Calculated properties

Task: estimate the r2SCAN+U result for MoF3 in R-3c.
Answer: electron DOS effective mass 7.4 m_0, conduction-band effective DOS at 300 K 5.1e+20 cm^-3, energy difference from the first conduction band to the next with the same spin 0.00 eV, hole effective mass 16 m_0, m*_DOS,h 18 m_0 and effective valence band density of states (300 K) 1.9e+21 cm^-3

Q: What does r2SCAN+rVV10 give for Cs4Rb2BiSb in P-6m2?
A: The electron DOS effective mass is 0.18 m_0, the conduction-band effective DOS at 300 K is 1.9e+18 cm^-3, the energy difference between the first and second conduction bands is 1.63 eV, the hole effective mass is 1.8 m_0, the m*_DOS,h is 3.3 m_0 and the effective valence band density of states (300 K) is 1.5e+20 cm^-3.

Task: estimate the r²SCAN result for SrRhTeO6 in P-31c.
Answer: electron DOS effective mass 3.1 m_0, conduction-band effective DOS at 300 K 1.4e+20 cm^-3, energy difference from the first conduction band to the next with the same spin 0.00 eV, E_CBM(opposite spin) − E_CBM 2.08 eV, hole effective mass 5.0 m_0 and m*_DOS,h 3.3 m_0

Q: What does r2SCAN+rVV10 give for C2H3ClCuN in Pnma?
A: The electron DOS effective mass is 3.0 m_0, the conduction-band effective DOS at 300 K is 1.3e+20 cm^-3, the energy difference between the first and second conduction bands is 0.00 eV, the hole effective mass is 6.0 m_0, the m*_DOS,h is 12 m_0 and the effective valence band density of states (300 K) is 1.1e+21 cm^-3.

Task: estimate the r2SCAN+rVV10 result for C10H16Cl2N4O8 in P-1.
Answer: electron DOS effective mass 16 m_0, conduction-band effective DOS at 300 K 1.5e+21 cm^-3, energy difference between the first and second conduction bands 0.00 eV, hole effective mass 8.0 m_0, m*_DOS,h 7.3 m_0 and effective valence band density of states (300 K) 5e+20 cm^-3

Q: What does r2SCAN+rVV10 give for C13H18N2O in P21?
A: The electron DOS effective mass is 3.4 m_0, the conduction-band effective DOS at 300 K is 1.6e+20 cm^-3, the energy difference between the first and second conduction bands is 0.18 eV, the hole effective mass is 46 m_0, the m*_DOS,h is 16 m_0 and the effective valence band density of states (300 K) is 1.5e+21 cm^-3.

Task: estimate the r²SCAN result for Cu3ScO6 in Cmmm.
Answer: electron DOS effective mass 11 m_0, conduction-band effective DOS at 300 K 9e+20 cm^-3, energy difference from the first conduction band to the next with the same spin 0.00 eV, hole effective mass 1.8 m_0, m*_DOS,h 5.2 m_0 and effective valence band density of states (300 K) 3e+20 cm^-3

Task: estimate the r2SCAN+rVV10 result for Rb3TbSb2Te6 in C2/m.
Answer: electron DOS effective mass 0.79 m_0, conduction-band effective DOS at 300 K 1.8e+19 cm^-3, energy difference between the first and second conduction bands 0.34 eV, hole effective mass 0.66 m_0, m*_DOS,h 3.8 m_0 and effective valence band density of states (300 K) 1.9e+20 cm^-3

Q: What does r2SCAN+rVV10 give for C2H10N2O8P2Zn2 in C2/c?
A: The electron DOS effective mass is 0.65 m_0, the conduction-band effective DOS at 300 K is 1.3e+19 cm^-3, the energy difference between the first and second conduction bands is 2.13 eV, the hole effective mass is 3.7 m_0, the m*_DOS,h is 6.7 m_0 and the effective valence band density of states (300 K) is 4.3e+20 cm^-3.

Q: What does r2SCAN+rVV10 give for AlSiTe3 in P-31m?
A: The electron DOS effective mass is 1.1 m_0, the conduction-band effective DOS at 300 K is 3.1e+19 cm^-3, the energy difference between the first and second conduction bands is 0.00 eV, the hole effective mass is 0.54 m_0, the m*_DOS,h is 2.5 m_0 and the effective valence band density of states (300 K) is 1e+20 cm^-3.

Q: What does r²SCAN give for CsZnScF6 in Imma?
A: The electron DOS effective mass is 2.9 m_0, the conduction-band effective DOS at 300 K is 1.3e+20 cm^-3, the energy difference between the first and second conduction bands is 0.00 eV, the hole effective mass is 3.3 m_0, the m*_DOS,h is 5.5 m_0 and the effective valence band density of states (300 K) is 3.2e+20 cm^-3.

Task: estimate the r2SCAN+rVV10 result for Cd2MnTe3 in P3m1.
Answer: electron DOS effective mass 0.16 m_0, conduction-band effective DOS at 300 K 1.6e+18 cm^-3, energy difference from the first conduction band to the next with the same spin 0.48 eV, hole effective mass 0.67 m_0, m*_DOS,h 1.1 m_0 and effective valence band density of states (300 K) 3e+19 cm^-3

Q: What does r2SCAN+rVV10 give for SrGdAuTe3 in Cmcm?
A: The electron DOS effective mass is 1.2 m_0, the conduction-band effective DOS at 300 K is 3.1e+19 cm^-3, the energy difference from the first conduction band to the next with the same spin is 0.30 eV, the hole effective mass is 0.42 m_0, the m*_DOS,h is 0.55 m_0 and the effective valence band density of states (300 K) is 1e+19 cm^-3.

Task: estimate the r²SCAN result for K2Pd(CO3)2 in C2/m.
Answer: electron DOS effective mass 4.3 m_0, conduction-band effective DOS at 300 K 2.2e+20 cm^-3, energy difference between the first and second conduction bands 3.98 eV, hole effective mass 4.5 m_0, m*_DOS,h 13 m_0 and effective valence band density of states (300 K) 1.1e+21 cm^-3

Q: What does r2SCAN+rVV10 give for C3H10CdCl3N in Pnma?
A: The electron DOS effective mass is 0.84 m_0, the conduction-band effective DOS at 300 K is 1.9e+19 cm^-3, the energy difference between the first and second conduction bands is 0.22 eV, the hole effective mass is 6.8 m_0, the m*_DOS,h is 5.2 m_0 and the effective valence band density of states (300 K) is 2.9e+20 cm^-3.

Q: What does r2SCAN+rVV10 give for BiSeBr in Pnma?
A: The electron DOS effective mass is 0.98 m_0, the conduction-band effective DOS at 300 K is 2.4e+19 cm^-3, the energy difference between the first and second conduction bands is 0.05 eV, the hole effective mass is 1.2 m_0, the m*_DOS,h is 1.8 m_0 and the effective valence band density of states (300 K) is 6.3e+19 cm^-3.

Task: estimate the r²SCAN result for ordered Mg0.25Zn0.75S in Pm.
Answer: electron DOS effective mass 0.22 m_0, conduction-band effective DOS at 300 K 2.6e+18 cm^-3, energy difference between the first and second conduction bands 0.83 eV, hole effective mass 1.3 m_0, m*_DOS,h 1.7 m_0 and effective valence band density of states (300 K) 5.8e+19 cm^-3

Q: What does r2SCAN+rVV10 give for Y3Ag3Bi4 in I-43d?
A: The electron DOS effective mass is 0.63 m_0, the conduction-band effective DOS at 300 K is 1.3e+19 cm^-3, the energy difference between the first and second conduction bands is 0.00 eV, the hole effective mass is 0.82 m_0, the m*_DOS,h is 4.3 m_0 and the effective valence band density of states (300 K) is 2.2e+20 cm^-3.

Q: What does r²SCAN give for HgAuO2 in P-1?
A: The electron DOS effective mass is 0.91 m_0, the conduction-band effective DOS at 300 K is 2.2e+19 cm^-3, the energy difference between the first and second conduction bands is 1.54 eV, the hole effective mass is 1.1 m_0, the m*_DOS,h is 1.7 m_0 and the effective valence band density of states (300 K) is 5.4e+19 cm^-3.

Q: What does r²SCAN give for argyrodite Ag7PS6?
A: The electron DOS effective mass is 0.23 m_0, the conduction-band effective DOS at 300 K is 2.8e+18 cm^-3, the energy difference between the first and second conduction bands is 0.56 eV, the hole effective mass is 4.9 m_0, the m*_DOS,h is 9.4 m_0 and the effective valence band density of states (300 K) is 7.3e+20 cm^-3.

Q: What does r2SCAN+U+rVV10 give for TlMnNpCl6 in P-31c?
A: The electron DOS effective mass is 16 m_0, the conduction-band effective DOS at 300 K is 1.5e+21 cm^-3, the energy difference from the first conduction band to the next with the same spin is 0.00 eV, the E_CBM(opposite spin) − E_CBM is 0.79 eV, the m*_DOS,h is 16 m_0 and the effective valence band density of states (300 K) is 1.6e+21 cm^-3.

Q: What does r²SCAN give for Ra2SrPuO6 in P21/c?
A: The electron DOS effective mass is 32 m_0, the conduction-band effective DOS at 300 K is 4.5e+21 cm^-3, the energy difference from the first conduction band to the next with the same spin is 0.00 eV, the hole effective mass is 8.1 m_0, the m*_DOS,h is 6.9 m_0 and the effective valence band density of states (300 K) is 4.5e+20 cm^-3.

Q: What does r²SCAN give for SiO2 in I4/mcm?
A: The electron DOS effective mass is 0.62 m_0, the conduction-band effective DOS at 300 K is 1.2e+19 cm^-3, the energy difference between the first and second conduction bands is 2.50 eV, the hole effective mass is 2.7 m_0, the m*_DOS,h is 4.9 m_0 and the effective valence band density of states (300 K) is 2.7e+20 cm^-3.

Task: estimate the r2SCAN+rVV10 result for InPaI6 in C2/m.
Answer: electron DOS effective mass 30 m_0, conduction-band effective DOS at 300 K 4.1e+21 cm^-3, energy difference between the first and second conduction bands 0.08 eV, hole effective mass 0.82 m_0, hole mass mh along the layers 0.57 m_0 and m*_DOS,h 1.9 m_0